Computed values

PBEsol predicts that SrAgSbSe3 in P21/m has a unit-cell volume (Z = 2) of 307.8 Å³. PBE gives La2PbTiO6 in R-3 a unit-cell volume (hexagonal axes, 30 atoms) of 461.7 Å³. PBEsol predicts that Ca2MgPdZn in Imm2 has a unit-cell volume of 232.5 Å³, a number of atoms in the cell of 10 and a volume per atom of 23.25 Å³. r²SCAN gives BaAgSeF in P4/nmm a unit-cell volume of 179.9 Å³ and a number of formula units Z of 2. PBE predicts that ordered PbZr0.5Ti0.5O3 in Pmm2 has a unit-cell volume (10 atoms) of 144.0 Å³. r2SCAN+U gives CoRuO3 in Pmn21 a unit-cell volume of 219.4 Å³, a number of formula units Z of 4 and a volume per atom of 10.97 Å³. MEAM (force field) predicts that Mn6FeNi7 in P4/mmm has a unit-cell volume of 163.9 Å³, a number of atoms in the cell of 14 and a volume per atom of 11.71 Å³. PBEsol gives IrPtAl4 in C2/m a unit-cell volume of 171.3 Å³ and a number of atoms in the cell of 12. MACE-MPA-0 (machine-learned potential) gives HfNb5N6 in P-6m2 a unit-cell volume of 131.5 Å³ and a number of atoms in the cell of 12. PET-OMat-S (machine-learned potential) predicts that ordered PdAs1.5P0.5 in P1 has a unit-cell volume (6 atoms) of 118.6 Å³. vdW-DF predicts that CoPtNi2 in R-3m has a unit-cell volume (hexagonal axes) of 156.1 Å³ and a number of atoms in the cell of 12. LDA gives Ga2AlAs3 in P3m1 a unit-cell volume of 266.8 Å³ and a number of formula units Z of 2.